First-principles data

CrB-type NbB [Cmcm], +0.75% biaxial strain in the (001) plane by r2SCAN → largest B–ligand distance in the first coordination shell 1.876 Å, lattice strain Δd/d_0 of the (001) planes -0.396 %